First-principles data

Q: What does r2SCAN meta-GGA give for Ba6Pt2Rh in Pnnm?
A: The 5p orbital population per Ba atom (occupied states) is 6.0, the band center ε_5p − E_F of occupied Ba states is -13.93 eV, the 4d orbital population per Rh atom (occupied states) is 9.1, the band center ε_4d − E_F of occupied Rh states is -1.55 eV, the 5d orbital population per Pt atom (occupied states) is 9.5 and the band center ε_5d − E_F of occupied Pt states is -2.74 eV.

Q: What does r²SCAN+rVV10 give for Ba4S2Sb in Cmcm?
A: The second-order elastic constant C11 is 66.0 GPa, the second-order elastic constant C12 is 25.0 GPa, the second-order elastic constant C13 is 20.2 GPa, the second-order elastic constant C22 is 46.5 GPa, the second-order elastic constant C23 is 23.7 GPa and the second-order elastic constant C33 is 51.9 GPa.

Q: What does r²SCAN+rVV10 and r²SCAN give for 2H-WS2 in P63/mmc?
A: The electron polaron coupling constant α is 0.002, the E_b (electron polaron) is 0.11 meV, the conduction-band polaron mass is 0.54 m0, the valence-band Fröhlich constant is 0.003, the binding energy of the hole polaron is 0.13 meV and the effective mass of the hole polaron is 0.66 m0.

Q: What does HSE06 hybrid DFT give for Ba2CrHO3 in Immm?
A: The calculated band-gap energy is 2.48 eV.

Task: estimate the r2SCAN meta-GGA result for Y2Au3Al6 in P-62m.
Answer: PDOS(E_F) of yttrium 4d orbitals per eV per atom of Y 0.97, PDOS(E_F) of gold 5d orbitals per eV per atom of Au 0.083 and PDOS(E_F) of aluminum 3p orbitals per eV per atom of Al 0.39

Task: estimate the DD-RSH-CAM result for interstitial Au (Au_i) in hexagonal lanthanum sesquioxide (remark: further charges may be stable).
Answer: charge-state transition level (3+/+) referenced to the VBM 2.13 eV, charge-state transition level (3+/+) under the CBM 4.16 eV, charge-state transition level (+/−) referenced to the VBM 4.09 eV and charge-state transition level (+/−) under the CBM 2.21 eV

Task: estimate the r2SCAN meta-GGA result for scheelite-type KTcO4 in I41/a.
Answer: Tc NQCC (absolute value) 4.88 MHz, highest nuclear quadrupole resonance frequency of technetium 0.814 MHz, V_zz at the O nucleus 3.69 ×10²¹ V/m², O-site field-gradient asymmetry parameter 0.15, O NQCC (absolute value) 2.28 MHz and highest nuclear quadrupole resonance frequency of oxygen 0.681 MHz

Task: estimate the r2SCAN meta-GGA result for Co3RuY2 in R-3m.
Answer: atomic volume 16.2 Å³ per atom

Q: What does HISS give for Ca2Sn4Se3S3 in P2/m?
A: The calculated band-gap energy is 0.92 eV.

Task: estimate the HISS result for Se4Sr in C2/c (remark: doubtful: this method may have relaxed the cell to another structure than the given one; without LO-TO splitting).
Answer: ω_max(Γ) 278 cm⁻¹

Task: estimate the r2SCAN meta-GGA result for AlTi4N2S in P-6m2.
Answer: free-carrier plasma energy without interband screening 3.60 eV, lowest principal unscreened plasma frequency 2.47 eV, position of the lowest plasmon resonance 16.34 eV, α_s (opaque sample) 43 %, luminous transmittance T_lum for a 10 nm thin film 23 % and hyperbolic bandwidth 0.00 eV

Q: What does r2SCAN meta-GGA give for Sr2CuAu4Ga3 in P-4m2?
A: The PDOS(E_F) of strontium 4d orbitals per eV per atom of Sr is 0.47, the PDOS(E_F) of copper 3d orbitals per eV per atom of Cu is 0.096, the PDOS(E_F) of gold 5d orbitals per eV per atom of Au is 0.10, the PDOS(E_F) of gallium 4s orbitals per eV per atom of Ga is 0.060 and the PDOS(E_F) of gallium 4p orbitals per eV per atom of Ga is 0.71.